| compound | symmetry | system | functional | remark | result |
|---|---|---|---|---|---|
| Sr2CrNbO6 | C2/m | - | hybrid DFT (HSE06) | not the ground state | lowest zone-center optical phonon frequency (negative if imaginary) 27.43 cm⁻¹ |
| La2 Mg1 Y1 | P4mm, #99 | - | DFT (r2SCAN) | - | number of electrons per f.u. not assigned to any atom 0.04 |
| Na2PdP2O7 | C2/c | Pd vacancy, in the growth that favours it most | r²SCAN with HSE06 band edges | further charges may be stable | charge-state -1 formation energy (EF at the VB maximum) 3.98 eV; charge-state -2 formation energy (EF at the VB maximum) 6.21 eV |
| Bi1 Fe2 Nb1 O6 | R3, #146 | - | DFT (r2SCAN) | - | hole eff. mass (directional harmonic avg.) 7.663 m_0; largest on-site spin moment 3.610 μ_B |
| TiV2Pt9 | P4/mmm | - | r²SCAN + SOC | - | magnetic anisotropy constant K 0.58 MJ/m³; magnetocrystalline anisotropy energy 0.32 meV per magnetic atom; spin-only saturation magnetization μ₀M_s 0.20 T |
| As1 Mn1 Rh1 | Pnma, #62 | - | r²SCAN + SOC | - | orbital magnetic moment of rhodium with spins along the a axis 0.013 μ_B; m_orb(Rh) for M ∥ b 0.009 μ_B |
| Au2 V1 | Immm, #71 | temp. 600 K | DFT (r2SCAN) | metallic, and in good metals electrons carry most of the heat; by PBEsol, their part is 18 W/(m K) at 300 K; the lattice part leaves out scattering by electrons, so may be too high | κ_lat (a axis) 2.7 W/(m K); lattice thermal conductivity κl in the b direction 3.2 W/(m K); c-axis phonon thermal conductivity kph 3.3 W/(m K) |
| Ca2 Cs1 F7 Rb2 | I4/mmm, #139 | - | DFT (r2SCAN) | - | volume 19.2 Å3/atom |
| Mg1 O10 P2 Ti2 | P21/c, #14 | - | DFT (r2SCAN) | - | incompressibility 113 GPa |
| Cl1 Cu5 O4 | P21/m, #11 | - | r²SCAN+U+rVV10 | - | volume 12.6 Å3/atom |
| Co2 Mo1 Zn1 | P4/mmm, #123 | - | r²SCAN + SOC | - | Co orbital magnetic moment (spin quantization axis along c) 0.073 μ_B; orbital magnetic moment of cobalt with spins along the a axis 0.070 μ_B |
| BaMg2Zn2Ge2 | R-3m | - | DFT (r2SCAN) | - | volume 21.8 Å3/atom |